First-principles data

Within r2SCAN+rVV10, cadmium tin chloride (CdSn2Cl6) (R-3m) is found to have a unit-cell volume (hexagonal axes) of 750.1 Å³ and a number of formula units Z of 3. intermetallic Ba3CaMg4Bi8 (I4mm) was studied in DFT-PBEsol, where its unit-cell volume (32 atoms) equals 1033 Å³. Within r2SCAN+rVV10, platinum tin iodide (PtSnI6) (R-3) is found to have a unit-cell volume (hexagonal axes, 24 atoms) of 868.6 Å³. NaLiCl2 (P4/mmm) was studied in DFT (LDA), where its unit-cell volume equals 73.55 Å³ and its number of atoms in the cell equals 4. Within DFT (LDA), Cu3AsSe4 (P-43m) is found to have a unit-cell volume of 166.0 Å³, a number of formula units Z of 1 and a volume per atom of 20.75 Å³. intermetallic Pb4Bi (R-3m) was studied in r2SCAN+rVV10, where its unit-cell volume (hexagonal axes) equals 458.9 Å³ and its number of formula units Z equals 3. intermetallic YNi2In4 (I4/mmm) was studied in DFT (r2SCAN), where its unit-cell volume (14 atoms) equals 273.2 Å³ and its volume per atom equals 19.51 Å³. Within SevenNet-0 (machine-learned potential), fcc Ir (Fm-3m) is found to have a unit-cell volume (4 atoms) of 58.32 Å³ and a volume per atom of 14.58 Å³. Within HSE12, Fr6Se2IBr (P-6m2) is found to have a unit-cell volume of 606.8 Å³ and a number of atoms in the cell of 10. ordered In0.2Al0.8P (I-4) was studied in r2SCAN+rVV10, where its unit-cell volume equals 426.4 Å³ and its number of atoms in the cell equals 20. Within PET-OMat-S (machine-learned potential), intermetallic W2Ru5Pt (Amm2) is found to have a unit-cell volume of 231.6 Å³ and a number of atoms in the cell of 16. platinum vanadium nitride (PtV4N3) (P63/mmc) was studied in DFT (r2SCAN), where its unit-cell volume (16 atoms) equals 161.1 Å³. Within DFT (r2SCAN), nickel tantalum silicide (Ni2TaSi) (Pmn21) is found to have a unit-cell volume of 1002 Å³ and a number of formula units Z of 20. zinc-blende aluminium antimonide was studied in PET-OMAD-S+D3(BJ) (machine-learned potential), where its unit-cell volume equals 225.5 Å³ and its number of formula units Z equals 4. FeB2O3F2 (Cm) was studied in r2SCAN+U, where its unit-cell volume (16 atoms) equals 161.1 Å³. Within DFT-PBEsol, In4GeS3 (I4/mmm) is found to have a unit-cell volume (16 atoms) of 346.1 Å³. Within DFT (r2SCAN), intermetallic Sr2RhZn (R3m) is found to have a unit-cell volume (hexagonal axes) of 390.2 Å³, a number of formula units Z of 3 and a volume per atom of 32.52 Å³. gallium antimonate (GaSbO4) (I41md) was studied in DFT (r2SCAN), where its unit-cell volume equals 258.0 Å³, its number of formula units Z equals 4 and its volume per atom equals 10.75 Å³. Within r2SCAN+rVV10, dipotassium pentasulfide (K2S5) (P212121) is found to have a unit-cell volume (Z = 4) of 711.2 Å³. Within r2SCAN+D3(BJ), 1T-hafnium(IV) sulfide (P-3m1) is found to have a unit-cell volume of 66.54 Å³ and a number of formula units Z of 1. Cs5Cl4I (P4/mmm) was studied in DFT-PBE, where its unit-cell volume equals 459.6 Å³ and its number of formula units Z equals 1. Rb2NaNpO4 (P2/m) was studied in DFT (r2SCAN), where its unit-cell volume equals 137.1 Å³ and its number of atoms in the cell equals 8. Within PBEsol+U, sodium silver oxide (Na3AgO2) (R-3c) is found to have a unit-cell volume (hexagonal axes) of 567.7 Å³, a number of formula units Z of 6 and a volume per atom of 15.77 Å³. Within DFT-PBEsol, Ta7NbC4 (Pm) is found to have a unit-cell volume of 163.3 Å³ and a number of formula units Z of 1.